Simulation summary

a fit to the RPA's screening (on r²SCAN's bands) run on brucite Mg(OH)2 (P-3m1) finished: inverse range of the screening = 1.42 Å⁻¹
a fit to the RPA's screening (on r²SCAN's bands) run on Cd2SbP2Br (C2/c) finished: inverse range of the screening = 1.20 Å⁻¹
a fit to the RPA's screening (on r²SCAN's bands) run on Na2CsBAs2 (No. 139) finished: inverse range of the screening = 1.07 Å⁻¹
a fit to the RPA's screening (on r²SCAN's bands) run on Bi2YO3Cl3 (No. 12) finished: inverse range of the screening = 1.33 Å⁻¹
a fit to the RPA's screening (on r²SCAN's bands) run on CdAg2GeS4 (No. 121) finished: inverse range of the screening = 1.25 Å⁻¹
a fit to the RPA's screening (on r²SCAN's bands) run on NaI (No. 166) finished: inverse range of the screening = 1.13 Å⁻¹
a fit to the RPA's screening (on r²SCAN's bands) run on Ag2BaS2 (No. 166) finished: inverse range of the screening = 1.27 Å⁻¹
a fit to the RPA's screening (on r²SCAN's bands) run on CaLiN (No. 62) finished: inverse range of the screening = 1.26 Å⁻¹
a fit to the RPA's screening (on r²SCAN's bands) run on Ga2SrI4 (No. 12) finished: inverse range of the screening = 1.12 Å⁻¹
a fit to the RPA's screening (on r²SCAN's bands) run on CdPbCaCl6 (No. 174) finished: inverse range of the screening = 1.32 Å⁻¹
a fit to the RPA's screening (on r²SCAN's bands) run on InBiTe3 (No. 156) finished: inverse range of the screening = 1.12 Å⁻¹
a fit to the RPA's screening (on r²SCAN's bands) run on zinc blende ZnSe (No. 216) finished: inverse range of the screening = 1.23 Å⁻¹